## La3Bi2Se (P-3m1)
r²SCAN+rVV10 results
elastic constant (C11): 101 GPa
elastic constant (C12): 31.2 GPa
elastic constant (C13): 45.8 GPa
elastic constant (C33): 85.0 GPa
elastic constant (C44): 50.7 GPa
elastic constant (C14): 20.6 GPa

## GaCd2CuSe4 (I-42m)
r²SCAN+rVV10 and r²SCAN results
elastic constant (C11): 76.5 GPa
elastic constant (C12): 52.6 GPa
elastic constant (C13): 54.6 GPa
elastic constant (C33): 83.0 GPa
elastic constant (C44): 27.1 GPa
elastic constant (C66): 30.7 GPa